Formula  Space group  Theory  Remark  Result
NiS₂C₂N₂  No. 12  r2SCAN+rVV10  -  total spin moment per formula unit 0.00 μB
GaLi  No. 227  r2SCAN+rVV10  -  net magnetic moment 0.00 μB per formula unit
FeMg₂Br₆  No. 225  HSE06  another spin order may be lower  magnetic moment 4.93 μB per formula unit
BiCs₂F₅  No. 2  r2SCAN  -  magnetic moment 0.00 μB/formula unit
RuFeBa₂O₆  No. 166  r2SCAN  -  magnetic moment per formula unit 0.00 μB
L12 Pd₃Ni  -  r2SCAN  -  total spin moment 2.02 μB/formula unit
ReTa₂B₆  No. 187  PBE  -  magnetic moment per formula unit 0.00 μB
MgGeO2(OH)2  Fdd2  HSE06+D3  -  magnetic moment 0.00 μB per formula unit
Pd₂Cr₂WMo₃N₂  No. 69  r2SCAN  doubtful; another spin order may be lower  total magnetic moment per formula unit 2.54 μB
ZrSb  No. 63  r2SCAN  the magnetic order is undecided  magnetic moment per formula unit 0.1 μB
Al₃₄Fe₁₆Re  No. 87  r2SCAN  -  total spin moment 0.00 μB/formula unit
Zr6MnTe2  P-62m  PBEsol  -  total magnetic moment 0.82 μB per formula unit